Computed values

- V4ReCu3As4 (I4mm): GGA-PBEsol volume of the unit cell (24 atoms) 338.8 Å³
- cesium silver titanium telluride Cs2Ag2TiTe4 (C222, No. 21): r2SCAN+rVV10 volume of the unit cell (18 atoms) 633.1 Å³
- O40Pd8Se15Si (P1, No. 1): HSE06+D3 volume of the unit cell 910.7 Å³, number of formula units Z 1
- potassium magnesium zinc arsenide K2MgZnAs2 (P-4m2, No. 115): GGA-PBEsol volume of the unit cell 149.5 Å³, number of formula units Z 1
- TiPt2Se6 (R-3): rev-vdW-DF2 volume of the unit cell (hexagonal axes, 27 atoms) 588.1 Å³
- inverse spinel cupric ferrite (Imma, No. 74): B3LYP volume of the unit cell (28 atoms) 303.2 Å³
- La-Zn compound LaZn4 (I4/mmm, No. 139): PET-OMat-S (machine-learned potential) volume of the unit cell 195.6 Å³, number of atoms in the cell 10
- Nb-Pt compound Nb2Pt (I4/mcm, No. 140): LDA volume of the unit cell 203.0 Å³, number of atoms in the cell 12, volume per atom 16.92 Å³
- tantalum tungsten boride TaW2B3 (Cmcm, No. 63): r²SCAN volume of the unit cell 255.1 Å³, number of atoms in the cell 24
- tantalum niobium selenide TaNbSe (P4/nmm, No. 129): r2SCAN+D4 volume of the unit cell 114.1 Å³, number of atoms in the cell 6
- tetraindium triselenide (Pnnm, No. 58): r2SCAN+rVV10 volume of the unit cell 775.6 Å³, number of formula units Z 4
- titanium tin sulfide TiSnS (P3m1, No. 156): MACE-MPA-0 (machine-learned potential) volume of the unit cell 59.60 Å³, number of formula units Z 1, volume per atom 19.87 Å³
- holmium zirconium sulfide HoZrS2 (P6_3/mmc, No. 194): GGA-PBE volume of the unit cell (Z = 2) 155.0 Å³
- potassium lead tin sulfide K2PbSnS4 (Pmn2_1, No. 31): r2SCAN+rVV10 volume of the unit cell (16 atoms) 517.8 Å³, volume per atom 32.36 Å³
- V-Ru compound V8Ru (I4/mmm, No. 139): r²SCAN volume of the unit cell (Z = 2) 237.2 Å³
- YTaO4 (P-4m2): RPBE volume of the unit cell 72.03 Å³, number of formula units Z 1